First-principles data

According to HSE, In3Ga5Al2P6As4 [#5] has a cell volume of 914.5 Å³ and a number of formula units Z of 2.
According to r²SCAN, barium hexafluorotitanate (BaTiF6) [#225] has a cell volume (32 atoms) of 713.5 Å³.
According to GGA-PBEsol, AlB5As6 [Pm] has a cell volume of 180.8 Å³, a number of formula units Z of 1 and a volume per atom of 15.07 Å³.
According to GGA-PBEsol, Rh2ZnIn [#123] has a cell volume (Z = 1) of 58.56 Å³.
At the r²SCAN level, Lu2NpSc2Pt5 [#63] shows a cell volume of 813.2 Å³, a number of formula units Z of 4 and a volume per atom of 20.33 Å³.
At the PET-OMAD-S (machine-learned potential) level, ZrTiW4 [#216] shows a cell volume (24 atoms) of 420.6 Å³ and a volume per atom of 17.52 Å³.
According to r²SCAN+U, Co2CrOsO6 [#148] has a cell volume (hexagonal axes, 30 atoms) of 310.2 Å³ and a volume per atom of 10.34 Å³.
At the r²SCAN+rVV10 level, LiScSe2 [#227] shows a cell volume of 1297 Å³ and a number of atoms in the cell of 64.
According to GGA-PBEsol, K4Li4Te3S [#107] has a cell volume of 654.8 Å³, a number of atoms in the cell of 24 and a volume per atom of 27.28 Å³.
According to HSE, MgAs2 [#11] has a cell volume (6 atoms) of 121.1 Å³ and a volume per atom of 20.19 Å³.
At the r²SCAN level, Zr4ZnSb [P4/mcc] shows a cell volume of 257.2 Å³, a number of atoms in the cell of 12 and a volume per atom of 21.43 Å³.
At the SevenNet-l3i5 (machine-learned potential) level, Pt3Mg3SnSb [Pmm2] (remark: doubtful: it relaxed to a cell whose proportions differ from the given one's by over 8%) shows a cell volume (8 atoms) of 145.5 Å³ and a volume per atom of 18.18 Å³.
At the PET-OMat-S (machine-learned potential) level, Mn3NbZn8 [#156] shows a cell volume of 175.7 Å³, a number of atoms in the cell of 12 and a volume per atom of 14.64 Å³.
According to r²SCAN+SOC, Pb4SSe2Te [#160] has a cell volume (hexagonal axes) of 936.8 Å³ and a number of formula units Z of 3.
According to GGA-PBEsol, YLuPSbO8 [I-4m2] has a cell volume (Z = 2) of 312.8 Å³ and a volume per atom of 13.03 Å³.
At the r²SCAN level, TaMoCN [#156] shows a cell volume of 127.0 Å³ and a number of formula units Z of 3.